Computed values

Within r2SCAN, Zn2Mg5La (No. 71) is found to have an E_hull of 7 meV per atom, a cohesive energy of the solid of 2.10 eV atom⁻¹, a density of states at the Fermi level of 0.41 per eV per atom, a bare electronic specific heat coefficient γ of 7.68 mJ/(mol K²) and a density of 3.56 g cm⁻³.
Within r2SCAN, InNiLa (No. 189) is found to have an E_hull of 41 meV per atom, a cohesive energy of the solid of 4.16 eV atom⁻¹, a density of states at the Fermi level of 0.94 per eV per atom, a bare electronic specific heat coefficient γ of 6.60 mJ/(mol K²) and a density of 7.74 g cm⁻³.
Co60P25Zr15 amorphous alloy was studied in r2SCAN (remark: a learned potential made the glass), where its vibrational entropy at 300 K equals 3.36 k_B per atom and its zero-point energy per atom equals 41.2 meV per atom.
SnZnLa (No. 194) was studied in r2SCAN, where its Cv(50 K) equals 34.2 J/(mol K), its Cv(100 K) equals 58.8 J/(mol K), its Cv(200 K) equals 70.2 J/(mol K), its Cv(298 K) equals 72.6 J/(mol K), its Cv(600 K) equals 74.4 J/(mol K) and its Cv(1000 K) equals 74.7 J/(mol K).
Within r2SCAN, PuPaNa2S4 (No. 10) is found to have an E_hull of 35 meV per atom, a cohesive energy of the solid of 4.78 eV atom⁻¹, a density of states at the Fermi level of 0.32 per eV per atom, a bare electronic specific heat coefficient γ of 6.08 mJ/(mol K²), a density of 5.74 g cm⁻³ and a formation energy per atom including spin-orbit coupling of -1.817 eV atom⁻¹.
Within r2SCAN, AgPt2Ca2 (No. 71) is found to have an E_hull of 0.0 meV per atom, a cohesive energy of the solid of 4.50 eV atom⁻¹, a density of states at the Fermi level of 0.31 per eV per atom, a bare electronic specific heat coefficient γ of 3.65 mJ/(mol K²), a density of 8.90 g cm⁻³ and a formation energy per atom including spin-orbit coupling of -0.787 eV atom⁻¹.
Ca6N2Se3 (No. 167) was studied in r2SCAN, where its phonon entropy Sph(50 K) equals 28 J/(mol K), its phonon entropy Sph(100 K) equals 102 J/(mol K), its phonon entropy Sph(200 K) equals 233 J/(mol K), its phonon entropy Sph(298 K) equals 328 J/(mol K), its phonon entropy Sph(600 K) equals 509 J/(mol K) and its phonon entropy Sph(1000 K) equals 647 J/(mol K).
TiTaMn2 (P4/mmm) was studied in r2SCAN, where its E_hull equals 15 meV per atom, its cohesive energy of the solid equals 4.89 eV atom⁻¹, its density of states at the Fermi level equals 0.52 per eV per atom, its bare electronic specific heat coefficient γ equals 4.88 mJ/(mol K²), its density equals 10.29 g cm⁻³ and its formation energy per atom including spin-orbit coupling equals -0.122 eV atom⁻¹.
CdInPS (R3m) was studied in r2SCAN, where its lowest optical-branch frequency at the BZ center (negative for an imaginary mode) equals 48.01 cm-1, its linear CTE α_avg (300 K) equals 5.217 10⁻⁶/K, its Gruneisen gamma at 300 K equals 0.684, its molar heat capacity at constant pressure and 300 K equals 91.76 J/(mol K) and its entropy at 298.15 K equals 134.72 J/(mol K).
Ca2MgO3 (Pmn21) was studied in PET-MAD, harmonic, at constant volume, on a structure that the potential relaxed and DFT didn't, where its harmonic vibrational heat capacity at T = 298 K using a machine-learning force field (MLFF) equals 120.6 J/(mol K).
Within PBEsol+DMFT, ReFeB2 (Amm2) is found to have an electronic specific heat coefficient of 27.112 mJ/(mol K²).
Within r²SCAN+U, Cr2P3O12 (No. 167) is found to have an E_hull of 81 meV per atom, a density of states at the Fermi level of 0.34 per eV per atom, a bare electronic specific heat coefficient γ of 13.8 mJ/(mol K²) and a density of 3.03 g cm⁻³.
Zn2CuTa (No. 99) was studied in r2SCAN, where its E_hull equals 87 meV per atom, its cohesive energy of the solid equals 3.74 eV atom⁻¹, its density of states at the Fermi level equals 0.39 per eV per atom, its bare electronic specific heat coefficient γ equals 3.68 mJ/(mol K²), its density equals 10.97 g cm⁻³ and its formation energy per atom including spin-orbit coupling equals -0.043 eV atom⁻¹.
Cu2SrBaAs2 (No. 164) was studied in r2SCAN, where its E_hull equals 1 meV per atom, its cohesive energy of the solid equals 3.82 eV atom⁻¹, its density of states at the Fermi level equals 0.06 per eV per atom, its bare electronic specific heat coefficient γ equals 0.84 mJ/(mol K²) and its density equals 5.87 g cm⁻³.
amorphous Al54Y24Si17B5 oxide was studied in r²SCAN+rVV10 (remark: a learned potential made the glass), where its vibrational entropy at 300 K equals 1.83 k_B per atom and its zero-point energy per atom equals 88.5 meV per atom.
NbZrC2 (No. 164) was studied in PBEsol+DMFT, where its electronic specific heat coefficient equals 2.340 mJ/(mol K²).